Computed values

Calculations on Ga2Hf3Sb (Pbcm) with r²SCAN yield a shear modulus of 72.2 GPa, a Young's modulus of 183 GPa, a Poisson ratio of 0.26, a density of 11.5 g/cm³, a hydrostatic bulk modulus of 129 GPa and a universal anisotropy index of 0.17.
Calculations on AlCu2Y5 (I4/mcm) with r²SCAN yield a shear modulus of 14.3 GPa, a Young's modulus of 39.7 GPa, a Poisson ratio of 0.38, a density of 4.98 g/cm³, a hydrostatic bulk modulus of 56.6 GPa and a universal anisotropy index of 0.73.
With r²SCAN, we obtain for Al2LiPN4 (I-42m) a shear modulus of 115 GPa, a Young's modulus of 287 GPa, a Poisson ratio of 0.25, a density of 3.13 g/cm³, a hydrostatic bulk modulus of 188 GPa and a universal anisotropy index of 1.7.
Calculations on Sc2SbS (Pnma) with r²SCAN yield a shear modulus of 52 GPa and a Young's modulus of 130 GPa.
With r²SCAN, we obtain for VPd2Au2 (I4/mmm) a shear modulus of 42.9 GPa, a Young's modulus of 118 GPa, a Poisson ratio of 0.38, a density of 13.8 g/cm³, a hydrostatic bulk modulus of 161 GPa and a universal anisotropy index of 1.1.
Calculations on BeHgTe2 (I-42d) with r²SCAN+rVV10 yield a shear modulus of 25 GPa and a Young's modulus of 64 GPa.
With r²SCAN+U, we obtain for Ca2ScWO6 (P21/c) a shear modulus of 82.7 GPa, a Young's modulus of 212 GPa, a Poisson ratio of 0.28, a density of 5.56 g/cm³, a hydrostatic bulk modulus of 164 GPa and a universal anisotropy index of 0.16.
Calculations on Pb2Sb2O7 (Ima2) with r²SCAN yield a shear modulus of 73 GPa and a Young's modulus of 185 GPa.
Calculations on ThMgN2 (Pnma) with r²SCAN yield a shear modulus of 82.1 GPa, a Young's modulus of 210 GPa, a Poisson ratio of 0.28, a density of 8.50 g/cm³, a hydrostatic bulk modulus of 156 GPa and a universal anisotropy index of 0.49.
Calculations on InCu2BS4 (I-4) with r²SCAN yield a shear modulus of 39 GPa and a Young's modulus of 103 GPa.
Calculations on Sr(NO2)2·H2O (P21) with r²SCAN yield a shear modulus of 16.8 GPa, a Young's modulus of 43.6 GPa, a Poisson ratio of 0.30, a density of 2.65 g/cm³, a hydrostatic bulk modulus of 35.8 GPa and a universal anisotropy index of 0.40. In experiments on Sr(NO2)2(H2O) (phase not stated), the density is 2.408 g/cm³ (273 K).
Calculations on C15H12CdN4O4 (P-1) with r²SCAN+rVV10 yield a shear modulus of 9.7 GPa, a Young's modulus of 25.1 GPa, a Poisson ratio of 0.30, a density of 1.99 g/cm³, a hydrostatic bulk modulus of 17.9 GPa and a universal anisotropy index of 3.9.